Simulation summary

According to r2SCAN + spin-orbit coupling, half-Heusler HfPdSn (F-43m) (remark: The undoped crystal's own electrons and holes change the coefficient by 10 μV/K or more up to 10¹⁹ per cm³ at 600 K and up to 10²⁰ at 900 K, and the second set's often at heavier doping and lower temperature too. Those values, of which some even have their sign reversed, hang on the gap, and on giving electrons and holes the same relaxation time. HSE06 gives these bands a gap of 0.57 eV) has a thermopower S (undoped, T = 300 K) of -107 uV/K, a thermopower S (undoped, T = 600 K) of -50 uV/K and a thermopower S (undoped, T = 900 K) of -33 uV/K.
According to r2SCAN + spin-orbit coupling, TiPdSi (Pnma) (remark: The undoped crystal's own electrons and holes change the coefficient by 10 μV/K or more up to 10²¹ per cm³ at 300 K, up to 10²¹ at 600 K and up to 10²¹ at 900 K, and the second set's often at heavier doping and lower temperature too. Those values hang on the overlap, and on giving electrons and holes the same relaxation time. HSE06 gives these bands no gap) has a thermopower S (undoped, T = 300 K) of 36 uV/K, a thermopower S (undoped, T = 600 K) of 23 uV/K and a thermopower S (undoped, T = 900 K) of 12 uV/K.
At the HSE06 + spin-orbit coupling level, zinc tin diarsenide (P-4m2, tetragonal) shows a Seebeck tensor component Saa at room temperature without doping of -519 uV/K, a Seebeck tensor component Saa at 600 K without doping of -298 uV/K, a Seebeck tensor component Saa at 900 K without doping of -211 uV/K, a thermopower S (undoped, c direction, 300 K) of -537 uV/K, a thermopower S (undoped, c direction, 600 K) of -277 uV/K and a thermopower S (undoped, c direction, 900 K) of -177 uV/K.
According to HSE06 + spin-orbit coupling, Ba2GaSbO (P21/m, monoclinic) has a thermopower S (undoped, T = 300 K) of -324 uV/K, a thermopower S (undoped, T = 600 K) of -183 uV/K and a thermopower S (undoped, T = 900 K) of -131 uV/K.
At the HSE06 + spin-orbit coupling level, BaAu2GeSeS3 (P1, triclinic) shows a thermopower S (undoped, T = 900 K) of -138 uV/K.
At the HSE06 + spin-orbit coupling level, Au7P10I (P-31m, trigonal) shows a Seebeck tensor component Saa at 900 K without doping of -65 uV/K, a thermopower S (undoped, c direction, 600 K) of -700 uV/K and a thermopower S (undoped, c direction, 900 K) of -494 uV/K.
At the r2SCAN + spin-orbit coupling level, Zn2SnGeN4 (I-4) (remark: The undoped crystal's own electrons and holes change the coefficient by 10 μV/K or more up to 10¹⁸ per cm³ at 900 K, and the second set's often at heavier doping and lower temperature too. Those values hang on the gap, and on giving electrons and holes the same relaxation time. r2SCAN usually makes a gap too narrow. HSE06 gives these bands a gap of 2.03 eV) shows a thermopower S (undoped, T = 900 K) of -449 uV/K.
At the HSE06 + spin-orbit coupling level, AgCuGa2O4 (P-6m2) shows a Seebeck tensor component Saa at 900 K without doping of -353 uV/K and a thermopower S (undoped, c direction, 900 K) of -959 uV/K.
According to HSE06 + spin-orbit coupling, Cu2CdSiTe2S2 (C2, monoclinic) has an undoped thermopower at 900 K with ∇T along the direction of best electrical conduction of -470 uV/K, an intrinsic S at T = 900 K along the principal axis with the second-largest σ of -348 uV/K and a S (undoped, third-best conducting axis, 900 K) of -657 uV/K.
At the r2SCAN + spin-orbit coupling level, TlBS3 (P21/c, monoclinic) shows a thermopower S (undoped, T = 900 K) of -280 uV/K.
At the HSE06 + spin-orbit coupling level, CaBi2Te4 (R-3m, rhombohedral) shows a thermopower S (undoped, T = 300 K) of -153 uV/K, a thermopower S (undoped, T = 600 K) of -100 uV/K and a thermopower S (undoped, T = 900 K) of -73 uV/K.
At the HSE06 + spin-orbit coupling level, Be2SnGeAs4 (I-4, tetragonal) shows a thermopower S (undoped, T = 900 K) of 12 uV/K.
At the r2SCAN + spin-orbit coupling level, Cu3VTeS3 (R3m) (remark: The undoped crystal's own electrons and holes change the coefficient by 10 μV/K or more up to 10¹⁸ per cm³ at 900 K, and the second set's often at heavier doping and lower temperature too. Those values hang on the gap, and on giving electrons and holes the same relaxation time. r2SCAN usually makes a gap too narrow. HSE06 gives these bands a gap of 1.56 eV) shows a thermopower S (undoped, T = 600 K) of 488 uV/K and a thermopower S (undoped, T = 900 K) of 393 uV/K.
At the HSE06 + spin-orbit coupling level, In3GeO6 (Cmc21) shows a Seebeck tensor component Saa at room temperature without doping of -1 uV/K, a Seebeck tensor component Saa at 600 K without doping of -2 uV/K, a Seebeck tensor component Saa at 900 K without doping of -2 uV/K, an intrinsic Seebeck coefficient along the b axis at room temperature of 0 uV/K, an intrinsic Seebeck coefficient along the b axis at 600 K of 0 uV/K and an intrinsic Seebeck coefficient along the b axis at 900 K of -1 uV/K.
According to r2SCAN + spin-orbit coupling, Na2AuAs (Cmcm, orthorhombic) (remark: The undoped crystal's own electrons and holes change the coefficient by 10 μV/K or more up to 10¹⁹ per cm³ at 600 K and up to 10¹⁹ at 900 K, and the second set's often at heavier doping and lower temperature too. Those values, of which some even have their sign reversed, hang on the gap, and on giving electrons and holes the same relaxation time. r2SCAN usually makes a gap too narrow. HSE06 gives these bands a gap of 0.69 eV) has a Seebeck tensor component Saa at room temperature without doping of -641 uV/K, a Seebeck tensor component Saa at 600 K without doping of -352 uV/K, a Seebeck tensor component Saa at 900 K without doping of -247 uV/K, an intrinsic Seebeck coefficient along the b axis at room temperature of -223 uV/K, an intrinsic Seebeck coefficient along the b axis at 600 K of -163 uV/K and an intrinsic Seebeck coefficient along the b axis at 900 K of -138 uV/K.
According to HSE06 + spin-orbit coupling, CaBe2P2 (P-3m1, trigonal) has a Seebeck tensor component Saa at 900 K without doping of -126 uV/K and a thermopower S (undoped, c direction, 900 K) of 670 uV/K.
According to HSE06 + spin-orbit coupling, rhombohedral BiI3 (R-3) has a Seebeck tensor component Saa at 900 K without doping of -577 uV/K and a thermopower S (undoped, c direction, 900 K) of -302 uV/K.
According to r2SCAN + spin-orbit coupling, C6H4CuN5 (P-1, triclinic) (remark: The holes are so heavy that they may hop rather than move in bands, which the calculation assumes) has an undoped thermopower at 900 K with ∇T along the direction of best electrical conduction of 23 uV/K, an intrinsic S at T = 900 K along the principal axis with the second-largest σ of -401 uV/K and a S (undoped, third-best conducting axis, 900 K) of -271 uV/K.
According to r2SCAN + spin-orbit coupling, ZnInAlTe3Se (P1, triclinic) has a thermopower S (undoped, T = 900 K) of -107 uV/K.
At the HSE06 + spin-orbit coupling level, MgHfPt2Sb2 (I-42d, tetragonal) shows a thermopower S (undoped, T = 300 K) of -44 uV/K, a thermopower S (undoped, T = 600 K) of -8 uV/K and a thermopower S (undoped, T = 900 K) of 25 uV/K.
At the HSE06 + spin-orbit coupling level, ZrSeS (P3m1) shows a thermopower S (undoped, T = 900 K) of 2 uV/K.
According to HSE06 + spin-orbit coupling, Bi2Ge3Se6 (R3m, rhombohedral) has a Seebeck tensor component Saa at 900 K without doping of -11 uV/K.
According to r2SCAN + spin-orbit coupling, Ag2ZnSiTe4 (I-42m, tetragonal) (remark: The undoped crystal's own electrons and holes change the coefficient by 10 μV/K or more up to 10¹⁸ per cm³ at 600 K and up to 10¹⁹ at 900 K, and the second set's often at heavier doping and lower temperature too. Those values, of which some even have their sign reversed, hang on the gap, and on giving electrons and holes the same relaxation time. r2SCAN usually makes a gap too narrow. HSE06 gives these bands a gap of 0.75 eV) has a thermopower S (undoped, T = 300 K) of -318 uV/K, a thermopower S (undoped, T = 600 K) of -207 uV/K and a thermopower S (undoped, T = 900 K) of -145 uV/K.
According to HSE06 + spin-orbit coupling, GaAl2As3 (Cc) has an undoped thermopower at 900 K with ∇T along the direction of best electrical conduction of -266 uV/K, an intrinsic S at T = 900 K along the principal axis with the second-largest σ of -244 uV/K and a S (undoped, third-best conducting axis, 900 K) of -247 uV/K.
According to HSE06 + spin-orbit coupling, BaLaCuTe2Se (Cmcm) has a thermopower S (undoped, T = 600 K) of -223 uV/K and a thermopower S (undoped, T = 900 K) of -173 uV/K.
At the DFT-HSE06 level, DyPdSb (P63mc, hexagonal) shows a thermopower S (undoped, T = 300 K) of -13 uV/K, a thermopower S (undoped, T = 600 K) of -5 uV/K and a thermopower S (undoped, T = 900 K) of 2 uV/K.